At the r²SCAN+D3(BJ) level, SrAlInSnO$_{6}$ in R3, rhombohedral shows a formation energy per atom of -2.48 eV atom⁻¹.
According to r²SCAN, La$_{2}$Ru$_{3}$Si$_{5}$ in Ibam, orthorhombic has a formation energy per atom of -0.81 eV atom⁻¹.
According to r²SCAN, BaCuScS$_{3}$ in Cmcm, orthorhombic has a formation energy per atom of -1.89 eV atom⁻¹.
According to MS-PBEl, PbWF$_{6}$ in Fm$\bar{3}$m, cubic has a formation energy per atom of -2.05 eV atom⁻¹.